Computed values

Formula; Symmetry; System; Method; Result
GaInSTe; -; nanosheet, two monolayers stacked with a 180° twist, sulfur above tellurium; r2SCAN+D3(BJ)-ATM; interlayer binding energy of the bilayer 0.122 J/m2
tantalum disilicide (TaSi2); P6222, hexagonal; lattice fixed to that of CrSi2; GGA-PBEsol; calculated band gap 0.00 eV
H2MoTi2; I4/mmm, tetragonal; -; linear response in PBEsol; λep 0.64
olivine-type LiO4ScSi; -; -; GW (G0W0@r2SCAN); calculated band gap 8.12 eV